Computed values

Crystal & Symmetry & Method & Result \\
\hline
Sc4SrCdO8 & P-31m & MACE-MPA-0 (machine-learned potential) & unit-cell volume 242.2 Å³; number of atoms in the cell 14 \\
TaLaBa2Se6 & R-3 & DFT (PBEsol) & unit cell volume (hexagonal axes, Z = 3) 892.5 Å³; volume per atom 29.75 Å³ \\
Sc2NAs & R-3m & r2SCAN meta-GGA & unit cell volume (hexagonal axes, Z = 3) 185.8 Å³ \\
Co2AlTi & P4/mmm & SevenNet-l3i5 (machine-learned potential) & conventional cell volume (4 atoms) 48.99 Å³; volume per atom 12.25 Å³ \\
Al2MgO4 & I4_1/amd & r2SCAN meta-GGA & unit cell volume (Z = 12) 785.4 Å³ \\
AgPtZn2 & Pmmm & r2SCAN meta-GGA & unit-cell volume (4 atoms) 59.53 Å³ \\
Y2Au2Sn & Immm & HSE06 hybrid DFT & cell volume (Z = 2) 237.5 Å³ \\
Al2PAs & Cc & PET-OMAD-S (machine-learned potential) & cell volume 691.8 Å³; number of formula units Z 8 \\
RbOH & P2_1/m & r2SCAN+rVV10 & conventional cell volume (6 atoms) 97.20 Å³ \\
Hf2Ge & I4/mcm & MACE-MPA-0 (machine-learned potential) & volume of the unit cell 232.3 Å³; number of atoms in the cell 12 \\
NaAsI3 & C2/m & r2SCAN+rVV10 & conventional cell volume (Z = 4) 784.0 Å³ \\
SnMgNa2Te4 & P2/m & r2SCAN+SOC & unit cell volume (8 atoms) 238.6 Å³ \\
C24H16Br4Cu2FeN8 & P-1 & r2SCAN+rVV10 & unit cell volume (Z = 1) 639.1 Å³ \\
Mg6SSe2Te3 & Cm & PET-OMAD-S (machine-learned potential) & conventional cell volume (24 atoms) 692.0 Å³ \\
TiNi & P-3 & MEAM (force field) & volume of the conventional unit cell (Z = 9) 242.9 Å³ \\
Cd2OS & I-42d & SG4 & unit-cell volume (16 atoms) 321.6 Å³ \\
AlPS4 & P-42c & r2SCAN meta-GGA & conventional cell volume 307.1 Å³; number of formula units Z 2; volume per atom 25.59 Å³ \\
Rh2GdSiB & I4mm & r2SCAN meta-GGA & cell volume V (Z = 2) 148.2 Å³; volume per atom 14.82 Å³ \\
Ti5Si & Cmmm & r2SCAN+rVV10 & volume of the conventional unit cell 192.0 Å³; number of atoms in the cell 12 \\
rhombohedral Al4C3 & - & SevenNet-l3i5 (machine-learned potential) & conventional cell volume (hexagonal axes, 21 atoms) 244.8 Å³; volume per atom 11.66 Å³ \\
V2CAs2 & C2/m & HSE06+D3(BJ) & volume of the unit cell (Z = 2) 135.3 Å³ \\
TiAuAgLi2S4 & I222 & PET-OMAD-S+D3(BJ) (machine-learned potential) & unit cell volume 331.1 Å³; number of formula units Z 2 \\
PdK2Br4 & P4/mmm & optB86b-vdW & unit cell volume (7 atoms) 229.5 Å³ \\
Sn2Hg2S3Te & R3m & r2SCAN meta-GGA & conventional cell volume (hexagonal axes, 24 atoms) 780.4 Å³; volume per atom 32.52 Å³ \\
CsRb3AuICl2 & Pm & r2SCAN+D3(BJ)-ATM & conventional cell volume (Z = 1) 335.8 Å³ \\
SnNiF8 & P-1 & r2SCAN+rVV10 & unit cell volume (Z = 2) 242.8 Å³ \\
TaTi2SiGe5 & C2 & PET-OMAD-S (machine-learned potential) & volume of the conventional unit cell (18 atoms) 275.4 Å³ \\
Hg2MgZn3SSe5 & Cm & HSE06 hybrid DFT & cell volume V 601.6 Å³; number of atoms in the cell 24 \\
PtBa2O & P6_3/mmc & r2SCAN meta-GGA & volume of the unit cell (8 atoms) 210.1 Å³; volume per atom 26.26 Å³ \\
beta-HfNBr & - & r2SCAN meta-GGA & volume of the unit cell (hexagonal axes, 18 atoms) 342.9 Å³ \\
Ga2Mn5Si & I4/mmm & r2SCAN meta-GGA & cell volume (Z = 2) 205.6 Å³; volume per atom 12.85 Å³ \\
InCoSi & P2_1/m & PET-OMat-S (machine-learned potential) & unit cell volume 94.71 Å³; number of formula units Z 2 \\